DFT results

[r²SCAN+rVV10] Cu-Ga compound Cu3Ga in I4/mmm, #139: volume of the conventional unit cell = 95.92 Å³, number of atoms in the cell = 8, volume per atom = 11.99 Å³